Simulation summary

VPt/ZnO(000-1) stack / r2SCAN with HSE06 band edges (remark: this method failed its lab check) / electron barrier: 0.56 eV / hole barrier: 1.94 eV
Ti2TaNb (space group P4/mmm) / r2SCAN / permittivity at 633 nm (ε1): -3.2 / permittivity at 633 nm (ε2): 12
HfPdCuAl (space group F-43m) / r2SCAN (remark: metallic, and in good metals electrons carry most of the heat) / bulk over shear modulus: 3.78 / longitudinal sound speed: 4.64 km/s / transverse sound speed: 2.05 km/s / mean sound speed: 2.31 km/s / Debye temperature: 276 K / minimum lattice thermal conductivity: 0.78 W/(m K)
cesium hydrogen sulfate (CsHSO4) (space group P2_1/m) / r2SCAN / distance to the next valence band: 0.00 eV